formula  space group  case  method  calculated band gap [eV]  experimental value
AgAu6Pd  #38  -  r²SCAN  0.00  -
B3 beryllium selenide  -  (110) in-plane biaxial strain of -1.6%  PBEsol  2.24  unstrained BeSe (F-43m): band gap 4.0 eV